DFT results

Fe5Pt4 (space group I4/mmm) by r2SCAN → formation energy -0.24 eV/atom
PdPt3S4 (space group P42/m) by HSE06 → calculated least direct gap 1.32 eV, calculated band gap with spin-orbit coupling 1.15 eV, calculated least direct gap with spin-orbit coupling 1.16 eV